First-principles data

| compound | symmetry | system | functional | result | experiment |
|---|---|---|---|---|---|
| Sc5SeS4 | R-3m, rhombohedral | - | r2SCAN | vibrational entropy S_vib at T = 50 K 18 J/(mol K); vibrational entropy S_vib at T = 100 K 77 J/(mol K); vibrational entropy S_vib at T = 200 K 195 J/(mol K); vibrational entropy S_vib at T = 298 K 281 J/(mol K); vibrational entropy S_vib at T = 600 K 446 J/(mol K); vibrational entropy S_vib at T = 1000 K 572 J/(mol K) | - |
| Sc2GeAs | Cmcm, orthorhombic | - | r2SCAN | energy above hull (E_hull) 12 meV per atom; E_coh 4.93 eV atom⁻¹; electronic DOS g(E_F) 0.32 per eV per atom; unenhanced Sommerfeld coefficient γ 3.04 mJ/(mol K²); ρ_calc 4.95 g/cm^3 | - |
| PrZnSbO | P4/nmm, tetragonal | - | r2SCAN | heat capacity C_v at 50 K 34.8 J/(mol K); heat capacity C_v at 100 K 62.0 J/(mol K); heat capacity C_v at 200 K 84.0 J/(mol K); heat capacity C_v at 298 K 91.6 J/(mol K); heat capacity C_v at 600 K 97.6 J/(mol K); heat capacity C_v at 1000 K 98.8 J/(mol K) | - |
| Sc4CoAu2Ga | R-3m, rhombohedral | - | PBEsol+DMFT | electronic specific heat coefficient 14.304 mJ/(mol K²) | - |
| Mn3NiPd4 | Fmmm, orthorhombic | - | r2SCAN | energy above hull (E_hull) 54 meV per atom; E_coh 4.24 eV atom⁻¹; electronic DOS g(E_F) 0.45 per eV per atom; unenhanced Sommerfeld coefficient γ 8.48 mJ/(mol K²); ρ_calc 9.44 g/cm^3 | - |
| Ba3La2PuTe6 | C2/m, monoclinic | - | r2SCAN+rVV10 | energy above hull (E_hull) 29 meV per atom; E_coh 4.70 eV atom⁻¹; electronic DOS g(E_F) 0.52 per eV per atom; unenhanced Sommerfeld coefficient γ 14.8 mJ/(mol K²); ρ_calc 6.28 g/cm^3; formation energy per atom including spin-orbit coupling -1.864 eV atom⁻¹ | - |
| Ba2ErCu3O6 | P4/mmm | - | r2SCAN | vibrational entropy S_vib at T = 50 K 31 J/(mol K); vibrational entropy S_vib at T = 100 K 101 J/(mol K); vibrational entropy S_vib at T = 200 K 226 J/(mol K); vibrational entropy S_vib at T = 298 K 320 J/(mol K); vibrational entropy S_vib at T = 600 K 511 J/(mol K); vibrational entropy S_vib at T = 1000 K 660 J/(mol K) | - |
| rock-salt NbC | Fm-3m | +3.38% shear strain between [110] and [001] | PBEsol+DMFT | electronic specific heat coefficient 1.836 mJ/(mol K²) | unstrained NbC (Fm-3m): Sommerfeld coefficient = 2.84 mJ/(mol K²) (nearly stoichiometric, composition closest to 1:1) |
| PuAm6O12 | R-3, rhombohedral | - | r2SCAN+U | energy above hull (E_hull) 1 meV per atom; electronic DOS g(E_F) 0.49 per eV per atom; unenhanced Sommerfeld coefficient γ 22.2 mJ/(mol K²); ρ_calc 11.04 g/cm^3; DOS at the Fermi level (SOC included) 0.61 per eV per atom | - |
| Mg3Zr | P4/nmm, tetragonal | - | r2SCAN | energy above hull (E_hull) 13 meV per atom; E_coh 2.70 eV atom⁻¹; electronic DOS g(E_F) 0.55 per eV per atom; unenhanced Sommerfeld coefficient γ 5.16 mJ/(mol K²); ρ_calc 2.99 g/cm^3 | - |
| CrAgAu6 | P4/mmm, tetragonal | - | r2SCAN | energy above hull (E_hull) 12 meV per atom; E_coh 3.43 eV atom⁻¹; electronic DOS g(E_F) 0.28 per eV per atom; unenhanced Sommerfeld coefficient γ 5.20 mJ/(mol K²); ρ_calc 16.15 g/cm^3; formation energy per atom including spin-orbit coupling -0.068 eV atom⁻¹ | - |
| Nb5B2Sb | I4/mcm | - | r2SCAN | energy above hull (E_hull) 52 meV per atom; E_coh 6.44 eV atom⁻¹; electronic DOS g(E_F) 0.28 per eV per atom; unenhanced Sommerfeld coefficient γ 5.28 mJ/(mol K²); ρ_calc 8.25 g/cm^3; formation energy per atom including spin-orbit coupling -0.556 eV atom⁻¹ | - |
| Ca2ZrRuO6 | P2_1/c, monoclinic | - | r2SCAN | energy above hull (E_hull) 21 meV per atom; E_coh 6.13 eV atom⁻¹; electronic DOS g(E_F) 0.10 per eV per atom; unenhanced Sommerfeld coefficient γ 2.4 mJ/(mol K²); ρ_calc 5.04 g/cm^3 | - |
| AgCo4Ni3 | P3m1, trigonal | ε_biax = -1.5% in the (0001) plane | PBEsol+DMFT | electronic specific heat coefficient 86.32 mJ/(mol K²) | - |
| Ni(O2)F | C222_1, orthorhombic | - | r2SCAN+U | heat capacity C_v at 50 K 11.2 J/(mol K); heat capacity C_v at 100 K 32.0 J/(mol K); heat capacity C_v at 200 K 61.2 J/(mol K); heat capacity C_v at 298 K 76.0 J/(mol K); heat capacity C_v at 600 K 91.6 J/(mol K); heat capacity C_v at 1000 K 96.4 J/(mol K) | - |
| RuPd3Pt4 | I4/mmm | - | r2SCAN | energy above hull (E_hull) 35 meV per atom; E_coh 5.17 eV atom⁻¹; electronic DOS g(E_F) 1.34 per eV per atom; unenhanced Sommerfeld coefficient γ 25.36 mJ/(mol K²); ρ_calc 16.61 g/cm^3; formation energy per atom including spin-orbit coupling -0.007 eV atom⁻¹ | - |